Compound  Space group  Functional  Nearest-neighbour bond length d(Ta–O) [Å]  Nearest-neighbour bond length d(Mg–O) [Å]  Nearest-neighbour bond length d(Ca–O) [Å]
Ca2MgTaO6  P21/c  r²SCAN  1.98  2.06  2.34